First-principles data

Calculations on KMnNpSe$_3$ (space group #11) with r2SCAN+rVV10 yield a magnetic moment of 0.00 μB/atom.
With r2SCAN+U+rVV10, we obtain for Pb$_2$FeO$_2$BrCl (space group #8) a magnetic moment of 0.00 μB/atom.
Calculations on AgMnP$_2$S$_6$ (space group #5) with r2SCAN+rVV10 yield a magnetic moment of 0.00 μB/atom.
With r2SCAN, we obtain for Cu3SF2 (space group Imm2) a magnetic moment of 0.00 μB/atom.
With r2SCAN+rVV10, we obtain for C$_8$H$_{22}$MnSi$_2$ (space group #2) a magnetic moment of 0.00 μB/atom.
With r2SCAN+rVV10, we obtain for Cu$_3$MoCl$_9$ (space group #9) a magnetic moment of 0.00 μB/atom.
With r2SCAN, we obtain for InAlN$_2$ (space group #122) a magnetic moment of 0.00 μB/atom.
Calculations on Cs$_2$NpO$_2$S$_2$ (space group #12) with r2SCAN+rVV10 yield a magnetic moment of 0.00 μB/atom.
Calculations on Mn$_3$Sn$_2$ (space group #62) with r2SCAN (remark: the magnetic order is undecided) yield a magnetic moment of 2.12 μB/atom.
Calculations on Li$_6$Ta$_3$Cl$_{13}$ (space group #225) with r2SCAN yield a magnetic moment of 0.00 μB/atom.
With r2SCAN, we obtain for brownmillerite-type Sr$_2$MnGaO$_5$ a magnetic moment of 0.00 μB/atom.
With r2SCAN, we obtain for La$_4$O$_4$NF (space group #10) a magnetic moment of 0.00 μB/atom.
Calculations on CuCd3InS5 (space group P1) with r2SCAN yield a magnetic moment of 0.00 μB/atom.
With PBEsol, we obtain for Cu2SnSe2S (space group Cmc21) a magnetic moment of 0.00 μB/atom.
With r2SCAN, we obtain for fluorite-type tin dioxide a magnetic moment of 0.00 μB/atom.
With r2SCAN, we obtain for Co$_3$WN$_4$ (space group #31) a magnetic moment of 0.00 μB/atom.